When FeTa$_4$P [P4/mcc, tetragonal] is calculated with r2SCAN, the d ln μ/d ln V of the magnetic moment μ is 2.52 and the hydrostatic bulk modulus is 229 GPa. When Ni$_3$PtO$_8$B$_2$ [C2/m, monoclinic] is calculated with r2SCAN+U, the Ni-projected ⟨ω$_{ph}$⟩ is 224 1/cm, the Pt-projected ⟨ω$_{ph}$⟩ is 212 1/cm, the B-projected ⟨ω$_{ph}$⟩ is 881 1/cm and the O-projected ⟨ω$_{ph}$⟩ is 528 1/cm.